Cr$_2$Os$_3$Ir$_3$ in Pm, Mössbauer signal from 189Os nuclei by r²SCAN => average isomer shift relative to a ¹⁸⁹Ir source -0.80 mm/s